Computed values

Ag2SbCl8 (C2/m) was studied in r2SCAN+rVV10, where its unit cell volume equals 573.5 Å³ and its number of formula units Z equals 2.

Within DFT-r2SCAN, Fe3Pd (Fm-3m) is found to have a unit cell volume (Z = 4) of 206.2 Å³ and a volume per atom of 12.89 Å³.

MgGeO3 (R3c) was studied in DFT-r2SCAN, where its unit cell volume (hexagonal axes, Z = 6) equals 283.5 Å³.

AuCu2Cl3 (P3m1) was studied in DFT (LDA), where its unit cell volume (12 atoms) equals 224.6 Å³.

Within AM05, spinel Sn3N4 is found to have a unit cell volume (Z = 8) of 737.5 Å³.

Within SevenNet-l3i5 (machine-learned potential), Mg2Zr2AgPdIn2 (P-4m2) is found to have a unit cell volume (8 atoms) of 162.6 Å³ and a volume per atom of 20.32 Å³.

Within DFT-r2SCAN, CdBiS2Br (C2/m) is found to have a unit cell volume (20 atoms) of 508.4 Å³.

Within CHGNet 0.3.0 (machine-learned potential), hexagonal diamond Si (P63/mmc) is found to have a unit cell volume (4 atoms) of 81.29 Å³.